Simulation summary

HSE06 gives CdMg3Se4 in R-3m, no. 166 a calculated smallest direct gap of 2.348 eV. HSE06 predicts that cubic ZnO2 (uniaxial strain ε = -3% along [111]) has a calculated smallest direct gap of 4.617 eV, an energy relative to the unstrained cell of 5.526 meV/atom and a uniaxial stress, positive in tension of -5.655 GPa. r²SCAN predicts that AlGaSc2N4 in P4/mmm, no. 123 (at 5 GPa) has a calculated smallest direct gap of 1.196 eV. r²SCAN gives Ga4Si3GeO14 in R-3m, no. 166 a calculated smallest direct gap of 2.993 eV.